First-principles data

Compound; Symmetry; System; Functional; Remark; Result
CaFeIrGe₂; I4̄m2; +0.75% (100) biaxial strain; PBEsol; -; magnetic moment 0.2 Bohr magnetons per atom
Ce₃Ru₂In₃; C2/m; 99Ru Mössbauer spectroscopy; r2SCAN; -; "δIS (Ru, rel. to Ru metal) -0.41 mm/s; quadrupole coupling eQV_zz at the Ru site 1.81 mm/s; zz component of the Ru electric-field-gradient tensor in its principal axis system 23.3 ×10²¹ V/m²; asymmetry parameter η of the Ru EFG tensor 0.25"
Ca₂La₃YTe₆; C2/m; -; r²SCAN+rVV10; -; "partial DOS of Ca 3d states at EF per eV and Ca atom 0.22; partial DOS of La 5d states at EF per eV and La atom 1.08; partial DOS of La 4f states at EF per eV and La atom 0.18; partial DOS of Y 4d states at EF per eV and Y atom 0.94; partial DOS of Te 5s states at EF per eV and Te atom 0.003; partial DOS of Te 5p states at EF per eV and Te atom 0.071"
AgCrZrS₄; P2/m; -; r2SCAN; without LO-TO splitting; highest Γ-point phonon frequency 358 cm⁻¹
CaHgGe; P6₃mc; -; r2SCAN; -; "distance between the nearest mercury and germanium atoms 2.73 Å; distance between the nearest calcium and germanium atoms 3.05 Å"
CaPt₃Sn₂; P6/mmm; -; r2SCAN; -; electronic density of states at the Fermi level N(EF) 0.61 per eV per atom
FeAlIrO₆; P3̄1c; -; r²SCAN+U; -; "Drude plasma energy ħΩ_p 0.47 eV; r.m.s. Fermi speed 1.20 ×10⁵ m/s; resistivity–mean free path product (ρλ) 324 ×10⁻¹⁶ Ω m²; minimum unscreened plasma frequency 0.39 eV; maximum plasma energy ħω_p 0.50 eV; ρ0λ along the best axis 293 ×10⁻¹⁶ Ω m²"
CuV(PO₄)₂; P1̄; (001) slab; r²SCAN+U+rVV10; -; surface formation energy 0.8 J/m2